DFT results

According to r²SCAN+SOC, ZrMoC2 (R3m) has a cell volume (hexagonal axes, Z = 6) of 346.7 Å³.
According to r2SCAN, Ba2ThZrO6 (C2/m) has a cell volume (Z = 2) of 330.8 Å³.
According to PBEsol, wurtzite InSb has a cell volume of 140.6 Å³ and a number of atoms in the cell of 4.
At the r2SCAN level, Cs4SiGeS6 (Cm) shows a cell volume of 822.1 Å³ and a number of formula units Z of 2.
According to r²SCAN+U, LaCoO3 (Imma) has a cell volume of 229.4 Å³ and a number of atoms in the cell of 20.
According to r2SCAN, GaSnSbO6 (P42nm) has a cell volume of 201.2 Å³ and a number of formula units Z of 2.
At the r²SCAN+rVV10 level, Zr4CoPd (P4/mcc) shows a cell volume (12 atoms) of 228.2 Å³.
According to r2SCAN, HfMnCo2Ir2Al2 (P-4m2) has a cell volume (8 atoms) of 110.0 Å³ and a volume per atom of 13.75 Å³.